Task: estimate the r2SCAN result for SrZn2Si2 (P4/nmm).
Answer: electrons per atom (filled shells, Zn 3d) 9.9, band centre from the Fermi level (filled shells, Zn 3d) -7.87 eV, electrons per atom (filled shells, Si 3p) 3.8 and band centre from the Fermi level (filled shells, Si 3p) -3.04 eV

Q: What does r2SCAN give for Ba3Cu2HgO6 (P4/mmm)?
A: The mean electron effective mass is 0.85 electron masses.

Task: estimate the r2SCAN + SOC result for electrons in SrTa2O6 (Pnma).
Answer: Seebeck coefficient at 600 K (doping 1e+18 per cm³) -653 μV/K, Seebeck coefficient at 600 K (doping 1e+19 per cm³) -455 μV/K, Seebeck coefficient at 600 K (doping 1e+20 per cm³) -263 μV/K and Seebeck coefficient at 600 K (doping 1e+21 per cm³) -108 μV/K

Task: estimate the r2SCAN result for monoclinic Ta$_5$Nb$_4$Ni$_{28}$ (#12).
Answer: density 10.93 g/cm³, energy above competing phases 8 meV/atom, cohesive energy 5.59 eV/atom and states at Fermi level 0.43 per eV per atom

Q: What does MACE-MPA-0 (machine-learned potential) give for hexagonal MgTi$_2$C (#194)?
A: The lowest optical phonon at the zone centre (negative if imaginary) is 56.92 cm⁻¹.

Q: What does r2SCAN give for tetragonal MnHfN$_2$ (#141)?
A: The states at the Fermi level is 0.16 per eV per atom.

Task: estimate the r2SCAN result for monoclinic thallium oxalate (#14).
Answer: electrons per atom (filled shells, O 2p) 4.7 and band centre from the valence band top (filled shells, O 2p) -3.55 eV

Task: estimate the HSE06 result for MoCuO4 (Cmmm) (remark: without LO-TO splitting).
Answer: highest zone-center phonon frequency 828 cm⁻¹

Q: What does r2SCAN give for SmNi4Si (Cmmm, #65)?
A: The resistivity at 300 K is 17.0 μΩ cm.

Q: What does r2SCAN give for ScZrC (C2/m)?
A: The interband ε2 (3 eV) is 6.9 and the interband ε2 (5 eV) is 8.2.

Task: estimate the r2SCAN+U+rVV10 result for monoclinic Ni(H$_2$PO$_4$)$_2$·2H$_2$O (#14).
Answer: mean on site force constant (Ni) 197 N/m, mean on site force constant (H) 224 N/m, mean on site force constant (P) 1053 N/m and mean on site force constant (O) 446 N/m

Q: What does r2SCAN give for rhombohedral BaSrHf2O6 (R3, no. 146) ([0001]–[11-20] shear strain: +0.75%)?
A: The lowest optical phonon at the zone centre (negative if imaginary) is 103.3 cm⁻¹, the mean electronic relative permittivity is 3.733 and the long-wavelength refractive index (mean over directions) is 1.932.

Q: What does WC give for the (100) surface plane of monoclinic Mg$_3$Ag$_2$Ga$_9$ (#12) (slab thickness = 12.0 Å) (remark: doubtful)?
A: The density of states within about 0.2 eV of the Fermi level is 0.347 states/eV per atom.

Q: What does r2SCAN give for Hf3NiRh2InAl2 (Amm2)?
A: The states at Fermi level with spin-orbit coupling is 0.46 per eV per atom.

Q: What does r2SCAN give for tetragonal Tl$_2$GeI$_4$ (#139)?
A: The formation energy is -0.65 eV per atom.

Task: estimate the r2SCAN+U result for monoclinic V$_3$O$_5$F$_3$ (#9).
Answer: elastic constant (C46) -5.9 GPa